DFT results

formula  symmetry  method  result
Pd4GeSi3  Pm  r2SCAN  energy above hull (E_hull) 30 meV atom⁻¹; E_coh 4.77 eV/atom; density of states at the Fermi level 0.25 per eV per atom; bare electronic specific heat coefficient γ 4.72 mJ/(mol K²); crystallographic density D_x 8.00 g/cm^3
ZrTaAl4  F-43m  r2SCAN  energy above hull (E_hull) 69 meV atom⁻¹; E_coh 5.08 eV/atom; density of states at the Fermi level 0.37 per eV per atom; bare electronic specific heat coefficient γ 5.28 mJ/(mol K²); crystallographic density D_x 6.37 g/cm^3; DFT+SOC formation energy -0.410 eV/atom